First-principles data

According to PET-OMAD-S (machine-learned potential), MgScGe2 in Amm2 has a volume of the unit cell (8 atoms) of 150.3 Å³ and a volume per atom of 18.79 Å³.
According to DFT (r2SCAN), monoclinic Ca2Ti3O8 in C2/m has a volume of the unit cell (Z = 2) of 319.5 Å³ and a volume per atom of 12.29 Å³.